Simulation summary

formula & symmetry & case & theory & remark & result \\
\hline
Cu6SrSb2 & P4/mmm & - & r²SCAN & metallic, and in good metals electrons carry most of the heat & Pugh ratio (K/G) 3.26; v_l 3.64 km s⁻¹; transverse acoustic velocity 1.70 km s⁻¹; Debye velocity 1.92 km s⁻¹; T_Debye 217 K; amorphous limit of the lattice thermal conductivity 0.57 W/(m K) \\
V2SiGe & Pmc2_1 & lattice fixed to that of Ti2SiGe & PBEsol & - & electronic density of states near the Fermi level (within about 0.2 eV) 1.098 states/eV per atom \\
Nb6SrRb2Cl18 & R-3 & - & r2SCAN+rVV10 & - & ⟨q_Bader⟩(Rb) 0.88 e; ⟨q_Bader⟩(Sr) 1.64 e; ⟨q_Bader⟩(Nb) 1.39 e; ⟨q_Bader⟩(Cl) -0.65 e \\
Mg3O5Te & P2_1 & - & r2SCAN+rVV10 & - & decomposition energy (negative if stable) 84 meV/atom; cohesive energy per atom 4.83 eV atom⁻¹ \\
C14H13CuN3OS & P-1 & - & r2SCAN+rVV10 & - & energy above hull (E_hull) 199 meV/atom; cohesive energy per atom 5.00 eV atom⁻¹; crystallographic density D_x 1.72 g/cc \\
RhPtSrO6 & P312 & - & r²SCAN & - & V_zz at the O nucleus -7.29 ×10²¹ V/m²; asymmetry parameter of the electric field gradient at O 0.97; size of the O NMR quadrupolar coupling C_Q 4.51 MHz; highest pure quadrupole resonance frequency of oxygen 1.20 MHz \\
LaAs2P3 & P2_1/m & arsenic vacancy & r2SCAN with HSE06 band edges & - & acceptor level (0/-1) above E_v 0.02 eV; acceptor level (0/-1) below E_c 0.07 eV \\
hexagonal LaCu2(0001)/hexagonal Al5C3N(0001) stack & - & - & r2SCAN+rVV10 & - & minimum interfacial distance 2.10 Å; dipole potential step across the interface 0.963 eV \\
Mn4Se5S & C2/m & - & r²SCAN & - & B_0 49 GPa \\
Zr4SbAs2P & P-6m2 & - & r²SCAN & - & ⟨q_Bader⟩(Zr) 1.61 e; ⟨q_Bader⟩(Sb) -1.31 e; ⟨q_Bader⟩(As) -1.75 e; ⟨q_Bader⟩(P) -1.63 e \\
Sn2SrBa3 & Ibam & 300 K & r²SCAN & - & lattice thermal conductivity κ_L 0.70 W/(m K); phonon thermal conductivity of the isotopically pure crystal 0.70 W/(m K); lattice thermal conductivity κ_L for 100 nm grains 0.57 W/(m K); thermal diffusivity of the lattice 0.76 mm²/s; volumetric heat capacity at constant volume 0.92 MJ/(m³ K); heat-capacity-weighted anharmonic phonon linewidth as a percentage of frequency 3.9 \\
GaAg2IO6 & R-3 & - & HSE06 & - & calculated minimum direct energy gap 0.91 eV \\
NbHfCN & R3m & - & r²SCAN & - & size of the Nb NMR quadrupolar coupling C_Q 11.8 MHz; highest pure quadrupole resonance frequency of niobium 1.97 MHz; V_zz at the C nucleus 0.08 ×10²¹ V/m²; asymmetry parameter of the electric field gradient at C 0.00; V_zz at the N nucleus -0.39 ×10²¹ V/m²; asymmetry parameter of the electric field gradient at N 0.00 \\
MnCuLa2Sr2O8 & C2/m & - & r2SCAN+U & - & energy above hull (E_hull) 7 meV/atom; crystallographic density D_x 6.26 g/cc \\
ZrPd5Sb & P4/mmm & - & r²SCAN & - & volume 17.5 Å^3/atom \\
V5Sb4 & I4/m & - & r²SCAN & - & root-mean-square displacement of V along one axis at 0 K 0.043 Å; root-mean-square displacement of Sb along one axis at 0 K 0.036 Å \\
Ru3MoGe4 & R3 & - & PBEsol & - & electronic density of states near the Fermi level (within about 0.2 eV) 0.724 states/eV per atom \\
AlCeBaS4 & P2_1/m & - & r2SCAN+rVV10 & - & energy above hull (E_hull) 11 meV/atom; cohesive energy per atom 5.32 eV atom⁻¹; crystallographic density D_x 4.05 g/cc \\
RhSnSbO6 & P42nm & - & r²SCAN & without LO-TO splitting & highest phonon wavenumber at q = 0 (without LO–TO splitting) 768 1/cm \\
AmGdBa2O6 & Fm-3m & - & r²SCAN & - & electron density-of-states effective mass 35 m_e; conduction-band effective DOS at room temperature 5.2e+21 per cm³; energy separation to the next conduction band of the same spin 0.00 eV; effective mass (holes) 4.7 m_e; hole density-of-states effective mass 5.7 m_e; 300 K effective density of valence-band states N_V 3.4e+20 per cm³ \\
Zn2YSbO6 & R3 & - & PBEsol & without LO-TO splitting & highest phonon wavenumber at q = 0 (without LO–TO splitting) 689 1/cm \\
hexagonal Pr(0001)/tetragonal SrWO4(101) stack & - & - & r2SCAN+rVV10 & this method failed a lab check: work of separation & separation work 0.851 J/m² \\
SSe2 & P41212 & - & AM05 & - & calculated E_gap 0.61 eV \\
MnBi6Se10 & R-3m & 300 K & r2SCAN+rVV10 & - & cubic anharmonic force as a percentage of the harmonic force at classical thermal displacements 20; percent 4-phonon contribution to τ⁻¹ of heat-carrying phonons 8; percent of lattice heat conduction due to interband phonon tunneling 17 \\
ZrTh2Ba3As6 & C2/m & - & r2SCAN+rVV10 & - & average volume of barium atoms by Bader partitioning 28.0 Å³; average volume of thorium atoms by Bader partitioning 23.5 Å³; average volume of zirconium atoms by Bader partitioning 15.7 Å³; average volume of arsenic atoms by Bader partitioning 35.6 Å³ \\
Bi2Si3O9 & P6_3/m & oxygen vacancy, 6h site at (0.06, 0.81, 0.25) & r2SCAN with HSE06 band edges & further charges may be stable & unpaired electron count at charge +2 0.00; unpaired electron count at charge 0 0.00; unpaired electron count at charge -1 1 \\
ReV2 & I4/mmm & - & r²SCAN & - & size of the Re NMR quadrupolar coupling C_Q 108 MHz; highest pure quadrupole resonance frequency of rhenium 32.5 MHz \\
Al3ZnIr2Ca2 & Cm & - & r²SCAN & - & average volume of calcium atoms by Bader partitioning 14.4 Å³; average volume of iridium atoms by Bader partitioning 36.9 Å³; average volume of zinc atoms by Bader partitioning 19.2 Å³; average volume of aluminum atoms by Bader partitioning 12.5 Å³ \\
orthorhombic Ag3Sn(100)/hexagonal ScAl3C3(0001) stack & - & - & r2SCAN+rVV10 & - & minimum interfacial distance 2.23 Å; dipole potential step across the interface 2.34 eV \\
AgMgSe2O6 & C2/m & - & r²SCAN & - & electronic density of states near the Fermi level (within about 0.2 eV) 0.245 states/eV per atom \\
Al4Co & Cmmm & - & r²SCAN & - & ε_2 at 0.5 eV excluding the intraband (Drude) term 16; ε_2 at 0.75 eV excluding the intraband (Drude) term 33; ε_2 at 1 eV excluding the intraband (Drude) term 33; ε_2 at 1.25 eV excluding the intraband (Drude) term 23; ε_2 at 1.5 eV excluding the intraband (Drude) term 31; ε_2 at 2 eV excluding the intraband (Drude) term 32 \\
spinel Rh2CdO4 & - & - & r²SCAN & - & calculated minimum direct energy gap 1.26 eV \\